Simulation summary

an a-SiO$_2$/diamond (001) gate stack was studied in r²SCAN with dielectric-dependent hybrid r²SCAN band edges (remark: a learned potential made the glass; doubtful; this method missed its lab check), where its photoemission threshold equals 6.25 eV.